Crystal; Symmetry; Theory; Remark; Result
Rh3B2; Fdd2; DFT-r2SCAN; -; "imaginary part of the dielectric constant due to interband transitions at 3 eV 11; imaginary part of the dielectric constant due to interband transitions at 5 eV 10"
amorphous silicon boron aluminum oxynitride (Si0.6B0.22Al0.18O0.881N0.612); -; r²SCAN+rVV10; a learned potential made the glass; "isochoric specific heat capacity from harmonic phonons at 500 K 1.02 J g⁻¹ K⁻¹; isochoric specific heat capacity from harmonic phonons at 600 K 1.09 J g⁻¹ K⁻¹"
Ir2MnGa; Fm-3m; r²SCAN + SOC; -; "magnetic anisotropy constant K 5.24 MJ/m³; MAE 1.8 meV per magnetic atom"
Sr2LaY; #99; DFT-r2SCAN; -; "elastic tensor component C11 37.2 GPa; elastic tensor component C12 2.6 GPa; elastic tensor component C13 15.8 GPa; elastic tensor component C33 29.7 GPa; elastic tensor component C44 13.9 GPa; elastic tensor component C66 6.8 GPa"